Formula & lab value & Theory & Remark & TO phonon at Γ [cm⁻¹] \\
\hline
3R-copper indium oxide & - & PBE0 & the highest polar mode's & 614 \\
perovskite potassium magnesium fluoride & - & HSEsol & the highest polar mode's & 477 \\
fluorite cadmium fluoride & zone-centre TO phonon = 204 cm⁻¹ (fluorite, single crystal, infrared) & r2SCAN+rVV10 & - & 234 \\